DFT results

- InAlBi2 intermetallic in I-42d: r2SCAN+rVV10 total magnetic moment 0.00 μB per formula unit